Computed values

[r2SCAN] Li2Ga3VO8 (P1): cell volume V (Z = 1) = 180.7 Å³
[HSE06] LaYC4 (Cmmm): cell volume = 185.8 Å³, number of atoms in the cell = 12